Simulation summary

Formula  Space group  Theory  Result
Li7O6Sb  R3  mBJ  electron effective mass 0.94 m0
Si2Ta2Ti  P4/mbm  r²SCAN  ħω_p (intraband, unscreened) 2.63 eV; minimum Drude plasma frequency over polarization directions 2.45 eV; energy of the lowest plasmon mode 20.48 eV; localized surface plasmon resonance quality factor −ε_1/ε_2 at 633 nm 0.02; solar absorptance of an opaque sample 43 %; visible light transmittance of a 10 nm film 23 %